With r2SCAN, we obtain for orthorhombic Ta$_2$TiSb (Ama2) a volume of the conventional unit cell (16 atoms) of 288.8 Å³ and a volume per atom of 18.05 Å³.
With PBE+U, we obtain for monoclinic WO$_3$ (P2$_1$/c) a volume of the conventional unit cell (Z = 8) of 456.0 Å³.
Calculations on triclinic ZnIr$_4$NbB$_4$ (P1) with r2SCAN yield a volume of the conventional unit cell (10 atoms) of 114.8 Å³ and a volume per atom of 11.48 Å³.
With MACE-MPA-0 (machine-learned potential), we obtain for cubic ZnAl$_5$O$_8$ (F$\bar{4}$3m) a volume of the conventional unit cell of 532.5 Å³ and a number of atoms in the cell of 56.
With r2SCAN, we obtain for hexagonal SnZr$_2$N (P6$_3$/mmc) a volume of the conventional unit cell (8 atoms) of 138.4 Å³.
With PBE, we obtain for orthorhombic BeHF$_3$ (P2$_1$2$_1$2$_1$) a volume of the conventional unit cell (20 atoms) of 296.4 Å³.
Calculations on tetragonal Al$_2$Ru (I4/mmm) with r2SCAN yield a volume of the conventional unit cell (6 atoms) of 82.22 Å³.
With HISS, we obtain for Gd3Co2Zn (P4/mmm) a volume of the conventional unit cell (Z = 1) of 135.6 Å³.
Calculations on monoclinic SnGeC$_2$ (P2$_1$/m) with PET-OMat-S (machine-learned potential) yield a volume of the conventional unit cell of 117.4 Å³, a number of formula units Z of 2 and a volume per atom of 14.67 Å³.
With LDA, we obtain for hexagonal cesium magnesium bromide (P6_3/mmc) a volume of the conventional unit cell (Z = 2) of 301.6 Å³.
With MACE-MPA-0 (machine-learned potential), we obtain for tetragonal GeAs$_2$S$_2$Te$_2$ (I$\bar{4}$m2) a volume of the conventional unit cell of 333.4 Å³ and a number of atoms in the cell of 14.
Calculations on HgZn3S4 (Cm) with PBEsol+D3(BJ) yield a volume of the conventional unit cell of 321.5 Å³ and a number of formula units Z of 2.
Calculations on trigonal TiSiO$_4$ (P$\bar{3}$m1) with MACE-MPA-0 (machine-learned potential) yield a volume of the conventional unit cell (Z = 2) of 246.9 Å³.
With PBEsol, we obtain for rhombohedral SnPbPo$_2$ (R$\bar{3}$m) a volume of the conventional unit cell (hexagonal axes) of 411.8 Å³ and a number of formula units Z of 3.
With r2SCAN, we obtain for tetragonal MgRb$_2$F$_2$I$_2$ (I4/mmm) a volume of the conventional unit cell (14 atoms) of 375.4 Å³ and a volume per atom of 26.81 Å³.
With r2SCAN, we obtain for zabuyelite (Li$_2$CO$_3$) (C2/c) a volume of the conventional unit cell (Z = 4) of 231.1 Å³.
With r2SCAN, we obtain for cubic AlSrO$_3$ (Pm$\bar{3}$m) a volume of the conventional unit cell (Z = 1) of 54.74 Å³.
With PET-OMat-S (machine-learned potential), we obtain for monoclinic AlGa$_2$SbAs$_2$ (Cm) a volume of the conventional unit cell (12 atoms) of 308.3 Å³ and a volume per atom of 25.69 Å³.
With r2SCAN, we obtain for tetragonal ZnRuMo (P4/mmm) a volume of the conventional unit cell (Z = 2) of 85.74 Å³.
Calculations on monoclinic In$_2$SrBa$_2$As$_4$ (C2/m) with r2SCAN yield a volume of the conventional unit cell of 547.4 Å³ and a number of atoms in the cell of 18.
Calculations on cubic Zn$_7$Pd (Fm$\bar{3}$m) with r2SCAN yield a volume of the conventional unit cell of 446.9 Å³, a number of formula units Z of 4 and a volume per atom of 13.97 Å³.
Calculations on trigonal SnMoScN (P$\bar{3}$m1) with PET-OMAD-S (machine-learned potential) yield a volume of the conventional unit cell of 123.0 Å³ and a number of formula units Z of 2.
Calculations on hexagonal Cu$_3$La$_2$Si (P6$_3$/mmc) with r2SCAN+rVV10 yield a volume of the conventional unit cell (Z = 2) of 217.6 Å³.
With r2SCAN, we obtain for orthorhombic AgAsS (Pnma) a volume of the conventional unit cell of 280.5 Å³ and a number of atoms in the cell of 12.
With PBEsol, we obtain for monoclinic ScS$_2$ (C2/m) a volume of the conventional unit cell of 227.4 Å³ and a number of atoms in the cell of 12.
With r2SCAN+rVV10, we obtain for tetragonal SnIn$_2$MgAs$_4$ (I$\bar{4}$) a volume of the conventional unit cell of 442.9 Å³ and a number of atoms in the cell of 16.
Calculations on W3P (I-42m) with r2SCAN yield a volume of the conventional unit cell (Z = 8) of 465.3 Å³ and a volume per atom of 14.54 Å³.
With PBEsol, we obtain for tetragonal ordered Hf$_{0.5}$Zr$_{0.25}$Ti$_{0.25}$Se$_2$ (P$\bar{4}$2m) a volume of the conventional unit cell (12 atoms) of 269.7 Å³.
With rev-vdW-DF2, we obtain for tetragonal IrBa$_2$O$_4$ (I4/mmm) a volume of the conventional unit cell (14 atoms) of 219.7 Å³.
With r2SCAN, we obtain for löllingite-type RuAs$_2$ a volume of the conventional unit cell of 101.2 Å³ and a number of formula units Z of 2.
Calculations on rhombohedral HfSeCl$_2$ (R3m) with PBEsol yield a volume of the conventional unit cell (hexagonal axes) of 235.6 Å³, a number of atoms in the cell of 12 and a volume per atom of 19.63 Å³.
With PET-OMAD-S (machine-learned potential), we obtain for hexagonal Al$_2$ScP$_3$ (P$\bar{6}$m2) a volume of the conventional unit cell (6 atoms) of 100.5 Å³.